We ran r²SCAN on BaSrIn2Sn2 (P63/mmc) and found that its ratio of absorption cross-section to particle volume for a small sphere suspended in water at wavelengths of 400 to 700 nm is 13 μm²/μm³ and its ratio of absorption cross-section to particle volume for a small sphere suspended in water at wavelengths of 700 to 1350 nm is 2.5 μm²/μm³. We ran N12 on TiSe2 (#186) and found that its DOS within ~0.2 eV of EF is 0.353 states/eV per atom. We ran HSE on Lu2MoO6 (#121) and found that its calculated energy gap is 4.86 eV. We ran BEEF-vdW on SnZnSe2 (#156) and found that its electron band mass is 0.15 m_e. We ran r²SCAN+D3(BJ) on a two-dimensional crystal of Hf2TiS4Se2 (#12) (1-layer slab) and found that its cleavage energy Ecl is 0.35 J m⁻². We ran r²SCAN on Co2As (Fm-3m) and found that its cobalt 3d density of states at the Fermi energy per eV per cobalt atom is 0.64, its arsenic 4s density of states at the Fermi energy per eV per arsenic atom is 0.023 and its arsenic 4p density of states at the Fermi energy per eV per arsenic atom is 0.12. We ran r²SCAN with HSE06 band edges on Pr on the Ce site in CeSiO4 (#141) (at the chemical potential limit most favorable to the defect) (remark: further charges may be stable) and found that its formation energy with the Fermi level at midgap is 0.89 eV. We ran r²SCAN on Ag3ZnF7 (#8) and found that its calculated energy gap is 0.31 eV. When PtGaF6 (P-1) is calculated with r²SCAN, the largest spin magnetic moment in an atom-centered sphere is 0.56 μB. When Ga8Al3 (#12) is calculated with r²SCAN, the ratio of absorption cross-section to particle volume for a small sphere suspended in water at wavelengths of 400 to 700 nm is 1.4 μm²/μm³ and the ratio of absorption cross-section to particle volume for a small sphere suspended in water at wavelengths of 700 to 1350 nm is 0.44 μm²/μm³. When CaAuBi (#186) (under biaxial strain of +3% in the (0001) plane) is calculated with r²SCAN, the DOS within ~0.2 eV of EF is 0.098 states/eV per atom, the energy relative to the unstrained structure is 18.59 meV per atom and the average in-plane stress (σxx + σyy)/2 (tensile > 0) is 3.592 GPa. We ran r²SCAN on SrZrP2 (#166) and found that its B0 is 81 GPa. When Ti2GaN MAX phase (uniaxial strain ∥ [0001]: +2.25%) is calculated with r²SCAN, the mean strain normal to the load axis is -0.532 %. We ran r²SCAN+U on Ba2CeSbO6 (C2/m) and found that its electron occupation of the 5s subshell per antimony atom is 0.7, its occupied Sb 5s band center relative to the valence band maximum is -9.91 eV, its electron occupation of the 5p subshell per antimony atom is 1.1, its occupied Sb 5p band center relative to the valence band maximum is -6.76 eV, its electron occupation of the 2p subshell per oxygen atom is 5.0 and its occupied O 2p band center relative to the valence band maximum is -4.52 eV. When Ti5GaSn2 (#140) is calculated with r²SCAN, the calculated energy gap is 0.00 eV. We ran r²SCAN on Pt2Cu5Ni (#139) (under biaxial strain of -2% in the (100) plane) and found that its energy relative to the unstrained structure is 9.653 meV per atom and its average in-plane stress (σxx + σyy)/2 (tensile > 0) is -6.298 GPa.